First-principles data

## rock-salt RbF, uniaxial strain ∥ [001]: +2%
PBEsol results
remark: doubtful
reciprocal of the direction-averaged inverse hole effective mass: 2.707 m₀

## SrCu5Te6 [C2/m]
PET-MAD-S 1.6 (machine-learned potential) results
K_0: 48 GPa

## RhF4 [Cmmm]
r²SCAN+rVV10 results
energy separation to the next valence band of the same spin: 0.32 eV

## GeSi2C3 [Cm], +2% biaxial strain parallel to (001), zero out-of-plane strain
HSE06 results
calculated min. direct gap: 2.524 eV

## MgV4S8 [F-43m], calculated at 600 K
r2SCAN results
κ_L: 4.5 W/(m K)
κ_lat without phonon-isotope scattering: 4.5 W/(m K)
lattice thermal conductivity of a polycrystal with 100 nm grains: 2.9 W/(m K)
lattice contribution to the thermal diffusivity: 2.1 mm²/s
isochoric volumetric heat capacity: 2.17 MJ/(m³ K)
anharmonic phonon line width in % of frequency (heat-capacity-weighted average): 2.3

## Y4GeBiSe2 [P2/m]
r²SCAN+rVV10 results
elastic stiffness C11: 126 GPa
elastic stiffness C12: 37.2 GPa
elastic stiffness C13: 46.9 GPa
elastic stiffness C22: 131 GPa
elastic stiffness C23: 50.6 GPa
elastic stiffness C33: 119 GPa

## R-3m Sb2Te2Se(0001) on Fm-3m CaSe(100)
r²SCAN+rVV10 results
interfacial work of separation: 0.31 J m⁻²
shortest nearest-neighbor distance across the interface: 3.53 angstrom
interface dipole: 0.25 eV

## ZrZn2/ZnTe (001)
r2SCAN results
energy per unit interface area: 0.62 J m⁻²